DFT results

Within DFT-LDA, Hg₃Mg₃BeTe₇ in R3m is found to have a unit cell volume (hexagonal axes, 42 atoms) of 1321 Å³. Within DFT (PBE), Ga₂InBN₄ in Cm is found to have a volume of the unit cell of 178.2 Å³ and a number of formula units Z of 2. Within HSE06 hybrid DFT, spinel In₂CdSe₄ in Fd-3m is found to have a conventional cell volume (56 atoms) of 1494 Å³. Within PET-OMat-S (machine-learned potential), AgAlTe2 in P21/c is found to have a volume of the unit cell of 495.0 Å³ and a number of formula units Z of 4. Mn₄ScEuP₄ in P2/m was studied in SevenNet-0 (machine-learned potential), where its unit cell volume equals 160.1 Å³ and its number of formula units Z equals 1. CuSiB₆ in C2/m was studied in r2SCAN+rVV10, where its cell volume equals 293.1 Å³, its number of formula units Z equals 4 and its volume per atom equals 9.160 Å³. NbHf₅Sc₂N₈ in I4/mmm was studied in r2SCAN meta-GGA, where its unit cell volume equals 364.5 Å³, its number of formula units Z equals 2 and its volume per atom equals 11.39 Å³. Within SevenNet-l3i5 (machine-learned potential), La6ZnPbC2 in P4/mmm is found to have a conventional cell volume (Z = 1) of 287.0 Å³. SiTeO₄ in Cmmm was studied in MACE-MPA-0+D3(BJ) (machine-learned potential), where its cell volume V equals 131.8 Å³ and its number of formula units Z equals 2. AgYbSb in Pnma was studied in DFT (PBE), where its cell volume equals 297.2 Å³ and its number of atoms in the cell equals 12. Nb₂ZrCN₂ in P3m1 was studied in DFT (PBEsol), where its volume of the conventional unit cell equals 66.87 Å³ and its number of atoms in the cell equals 6. Within DFT (PBEsol), Mg₇Sr₂LiP₂ in P4/nmm is found to have a unit cell volume of 536.2 Å³ and a number of formula units Z of 2. Within MACE-MPA-0+D3(BJ) (machine-learned potential), Bi₂Te₃ in R-3m is found to have a volume of the unit cell (hexagonal axes, 15 atoms) of 508.2 Å³. ordered Cd₀.₈Hg₀.₂S in I-4m2 was studied in DFT (PBEsol), where its volume of the conventional unit cell (20 atoms) equals 496.6 Å³ and its volume per atom equals 24.83 Å³. KSbSe₂ in P-1 was studied in optB86b-vdW, where its conventional cell volume equals 485.0 Å³, its number of atoms in the cell equals 16 and its volume per atom equals 30.31 Å³. LiTlI₄O₁₂ in P-1 was studied in r2SCAN+rVV10, where its unit cell volume (Z = 1) equals 272.3 Å³. AlLuSi₂ in P-3m1 was studied in rev-vdW-DF2, where its unit-cell volume equals 149.8 Å³, its number of formula units Z equals 2 and its volume per atom equals 18.73 Å³. Within DFT (PBEsol), Hg4Mg5ZnS4Te6 in Pm is found to have a conventional cell volume of 584.4 Å³ and a number of atoms in the cell of 20. CuRu₂Hf in P4/mmm was studied in LAK, where its cell volume V (4 atoms) equals 60.91 Å³. Ni₂Nb in P6₃/mmc was studied in PET-OMat-S (machine-learned potential), where its unit-cell volume equals 156.0 Å³ and its number of atoms in the cell equals 12. Within DFT (PBE), Ag₂O in I4₁/amd is found to have a volume of the conventional unit cell (Z = 4) of 190.0 Å³. AlO₃H₃ in R3c was studied in r2SCAN meta-GGA, where its unit cell volume (hexagonal axes, 42 atoms) equals 287.3 Å³. Within r2SCAN+rVV10+SOC, Cu₂TeI₆ in R-3 is found to have a cell volume (hexagonal axes) of 945.0 Å³ and a number of atoms in the cell of 27. Within r2SCAN meta-GGA, PbCsIBr₂ in P4/mmm is found to have a volume of the unit cell (Z = 1) of 225.1 Å³. Within PBE+D3(BJ), Td-WSe₂ is found to have a conventional cell volume (12 atoms) of 245.2 Å³ and a volume per atom of 20.43 Å³. SnCuNa₃Se₄ in P2₁/c was studied in r2SCAN+rVV10, where its volume of the unit cell (36 atoms) equals 888.8 Å³ and its volume per atom equals 24.69 Å³. Within r2SCAN meta-GGA, Ni₃TaGe₂ in P6₃/mmc is found to have a volume of the conventional unit cell (12 atoms) of 153.6 Å³. Within r2SCAN meta-GGA, double perovskite OsCdBa₂O₆ is found to have a conventional cell volume (40 atoms) of 582.7 Å³. Rb6Mn2O7 in P21/c was studied in PBE+U, where its unit cell volume (30 atoms) equals 644.4 Å³. Within DFT (PBE), Lu3Ni2Cd2Ga4 in Pmmn is found to have a volume of the conventional unit cell (22 atoms) of 414.7 Å³. Within DFT (PBEsol), NbCrCN in R3m is found to have a unit cell volume (hexagonal axes, 12 atoms) of 116.6 Å³. IrCuAl2 in P-6m2 was studied in DFT (PBEsol), where its unit cell volume (Z = 1) equals 55.26 Å³.